Calculated properties

According to r²SCAN, SrMgGe2O6 [C2/c, no. 15] has a Mg NQCC (absolute value) of 3.18 MHz, a highest NQR transition frequency for Mg of 0.936 MHz, a germanium electric field gradient (V_zz) of -12.0 ×10²¹ V/m², a η_Q(Ge) of 0.65, a Ge NQCC (absolute value) of 56.6 MHz and a highest NQR transition frequency for Ge of 9.11 MHz.

At the r²SCAN level, Y3NiAg2In3 [P-62m, no. 189] shows an elastic tensor component C11 of 134 GPa, an elastic tensor component C12 of 51.0 GPa, an elastic tensor component C13 of 71.5 GPa, an elastic tensor component C33 of 91.4 GPa and an elastic tensor component C44 of 56.2 GPa.